According to r2SCAN, NaCaNdF6 in P3 (remark: 4f moments left out) has a magnetic moment of 0.00 μB/formula unit.